SrCr2F6 (C2/m) / r2SCAN+U / calculated least direct gap slope with log volume: 1.59 eV / log moment slope with log volume: 0.04 / hydrostatic bulk modulus: 53.2 GPa
La2ScAl2 (P4/mbm) / r2SCAN meta-GGA / interband ε2 (3 eV): 10 / interband ε2 (5 eV): 8.6
NbNi3Se5 (C2/m) / r2SCAN+rVV10 / net moment: 0.07 μB/atom
MnFe2Pt9 (P4/mmm) / r2SCAN meta-GGA / site moments (Mn): 4.10 μB / site moments (Fe): 3.57 μB
Bi2HgF12 (P-1) / r2SCAN+rVV10 / field gradient Vzz (Bi): 11.3 ×10²¹ V/m² / field gradient's asymmetry (Bi): 0.21 / quadrupole coupling size (Bi): 115 MHz / highest NQR line (Bi): 19.2 MHz
SrIn5 (P6/mmm) / GGA-PBEsol / resistivity times mean free path, ρλ (along c): 16.92 10⁻¹⁶ Ω m²
Ga2TeSe2 (I4_1md), Se self-interstitial / r2SCAN+rVV10 with HSE06 band edges (remark: further charges may be stable) / transition level above valence band (+1/0): 0.23 eV / transition level below conduction band (+1/0): 2.29 eV / transition level above valence band (0/-2): 2.11 eV / transition level below conduction band (0/-2): 0.41 eV
ZrGe2 (Cmcm), (010) surface / r2SCAN meta-GGA / surface energy: 1.36 J/m2
TlInS2 (R-3m) / HSE06 hybrid DFT / complexity factor of the holes in HSE06: 4.2 / hole mass in HSE06, in the lightest direction: 0.14 mₑ / hole mass in HSE06, in the heaviest direction: 1.91 mₑ / least vertical distance from the holes' band to the next, near its edge, in HSE06: 1.03 eV / assured complexity factor of the holes in HSE06: 4.2 / assured density-of-states mass of the holes in HSE06: 0.94 mₑ
Ca2Cu6P5 (I4/mmm) / r2SCAN meta-GGA / mean Bader basin volume (Ca): 12.6 Å³ / mean Bader basin volume (Cu): 12.5 Å³ / mean Bader basin volume (P): 18.9 Å³
Te2P2S (R-3m), cell parameters taken from Te2As2S / GGA-PBEsol (remark: doubtful: the gap is so narrow that the bands may be crossed or inverted) / calculated smallest direct gap: 0.613 eV
In2SnBi2 (C2/m) / rev-vdW-DF2 (remark: doubtful) / density of states within about 0.2 eV of the Fermi level: 0.511 states/eV per atom